B3AlNSb3 (R3m); PBEsol; volume of the conventional unit cell (hexagonal axes, 24 atoms) 401.3 Å³; volume per atom 16.72 Å³
Ag3VO4 (#19); HSEsol; volume of the conventional unit cell 476.2 Å³; number of atoms in the cell 32; volume per atom 14.88 Å³
MnFeAlO4 (#74); r2SCAN; volume of the conventional unit cell (28 atoms) 289.0 Å³; volume per atom 10.32 Å³
Mo4Te7S (Cm); rev-vdW-DF2; volume of the conventional unit cell 587.8 Å³; number of formula units Z 2
NaInTe2 (#140); AM05; volume of the conventional unit cell 494.4 Å³; number of formula units Z 4
Gd2Mn2O7 (#74); r2SCAN+U; volume of the conventional unit cell 499.4 Å³; number of atoms in the cell 44
SiC (#36); r2SCAN; volume of the conventional unit cell (56 atoms) 591.4 Å³; volume per atom 10.56 Å³
ZrTiO4 (P-4m2); PBE; volume of the conventional unit cell 64.85 Å³; number of atoms in the cell 6; volume per atom 10.81 Å³
YAg3Pd8Bi4 (#139); r2SCAN; volume of the conventional unit cell (Z = 2) 609.0 Å³; volume per atom 19.03 Å³
NiAs-type SnCu; SevenNet-0 (machine-learned potential); volume of the conventional unit cell 77.47 Å³; number of atoms in the cell 4; volume per atom 19.37 Å³
Co (Im-3m); r2SCAN; volume of the conventional unit cell (2 atoms) 22.14 Å³
MgCuP (P63mc); LDA; volume of the conventional unit cell (Z = 2) 85.36 Å³
ordered CdS0.5Se0.5 (#156); PBE; volume of the conventional unit cell 223.9 Å³; number of atoms in the cell 8; volume per atom 27.99 Å³
BaZnOPo (#186); PBEsol; volume of the conventional unit cell 210.5 Å³; number of formula units Z 2
NiGe (#221); LDA; volume of the conventional unit cell 24.65 Å³; number of formula units Z 1
YCd2Si2 (P-3m1); PBEsol; volume of the conventional unit cell (5 atoms) 108.1 Å³
ε-Ag3Sn; r2SCAN+rVV10; volume of the conventional unit cell (8 atoms) 147.6 Å³
LiCa2AgP2 (#62); r2SCAN; volume of the conventional unit cell (24 atoms) 481.7 Å³
In2SeS (R3m); PET-MAD-S 1.6+D3(BJ) (machine-learned potential); volume of the conventional unit cell (hexagonal axes) 333.5 Å³; number of formula units Z 3
Ge5SnSTeSe4 (#8); PBEsol; volume of the conventional unit cell (Z = 2) 551.0 Å³
K3BiAs6Se12 (#147); r2SCAN; volume of the conventional unit cell 661.8 Å³; number of atoms in the cell 22
In3GaAs4 (#25); rev-vdW-DF2; volume of the conventional unit cell 224.1 Å³; number of formula units Z 1
AlGa2 (#225); r2SCAN; volume of the conventional unit cell (Z = 4) 231.9 Å³; volume per atom 19.33 Å³
Ga3Al5N7P (#156); vdW-DF2; volume of the conventional unit cell (16 atoms) 201.5 Å³